DFT results

monoclinic NbMoS4 (P2/m) was studied in rev-vdW-DF2, where its n at 193 nm equals 1.606 and its k at 193 nm equals 1.969.